r2SCAN gives CrCsO2 (Pnma) a cell volume V of 300.5 Å³, a number of atoms in the cell of 16 and a volume per atom of 18.78 Å³.